When AlRh2V in Fm-3m is calculated with vdW-DF-cx, the total spin moment is 1.46 μB/formula unit.

When Y5Sn3 in P63/mcm is calculated with PBE+D3, the total spin moment is 0.00 μB/formula unit.